DFT results

At the HISS+SOC level, a (110)-oriented film of MgYAuCu (ca. 7 Å thick, outermost gold exchanged for silver) shows a vacuum work function of 3.37 eV.
At the r2SCAN level, the (10-10) surface of Mn5FeGe3 in P63/mcm shows a vacuum work function of 4.39 eV.
According to PBEsol, Co3Ag2Cu2(100) in I4mm (4.0 Å thin film) has a vacuum work function of 4.35 eV.
According to r2SCAN, MoIr5(111) in Cmmm has a vacuum work function of 4.92 eV.
At the PBEsol level, Sr2CoPtO6(100) in I4/m (5.2 Å thin film) shows a vacuum work function of 5.14 eV.
According to LDA, Pd3AuBi2Sb6(0001) in R-3 (11.1 Å thin film) has a vacuum work function of 4.43 eV.
According to r2SCAN, the (01-18) surface of Ti3Co4Ga in R-3m has a vacuum work function of 4.37 eV.
At the rVV10 level, a freestanding sheet of NbCrS5 in P21/m (2-layer stack) shows a vacuum work function of 5.08 eV.
According to HSEsol+SOC, the (001) surface of Y2PtSi in P21/m (14.6 Å film) has a vacuum work function of 2.32 eV.
According to r2SCAN, YCo3(010) in Cmcm has a vacuum work function of 3.25 eV.
At the r2SCAN level, Pd3Ge(211) in I4/mcm shows a vacuum work function of 4.75 eV.
At the PBEsol level, Pb5SnS6(010) in C2/m (6.2 Å thin film) (remark: doubtful) shows a vacuum work function of 3.82 eV.
At the r2SCAN level, the (20-1) surface of Ca3Cu4Al2 in C2/m (ending in Ca over Cu) shows a vacuum work function of 2.62 eV.
At the LDA level, Ag2Cu7(110) in Immm (6.3 Å thin film) shows a vacuum work function of 5.06 eV.
According to r2SCAN, La2CoIrO6(11-3) in P21/c (O termination above 3 O) has a vacuum work function of 4.38 eV.
At the r2SCAN level, pyrochlore Yb2Ru2O7(110) (YbRuO3 termination above 2 O) shows a vacuum work function of 4.34 eV.